Computed values

crystal  symmetry  functional  remark  result
Ti4IrAu intermetallic  P4/mmm  PET-OMAD-S (machine-learned potential)  doubtful: it relaxed to a cell whose proportions differ from the given one's by over 8%  unit cell volume 93.93 Å³; number of formula units Z 1
CdZn4STe4  I-4  Stillinger-Weber (force field)  -  unit cell volume (20 atoms) 550.5 Å³; volume per atom 27.52 Å³